Simulation summary

* monoclinic La2Ag2O5 [C2/m], P = 4 GPa: DFT-PBEsol frequency of the lowest Γ-point optical mode (negative values denote imaginary frequencies) 68.06 cm-1
* gamma-WO3, Mo-for-W substitution, site multiplicity 4, Wyckoff letter e, coordinates 0.47 0.53 0.72: r2SCAN with HSE06 band edges transition level (+2/0) above Ev 0.63 eV, transition level (+2/0) below Ec 2.27 eV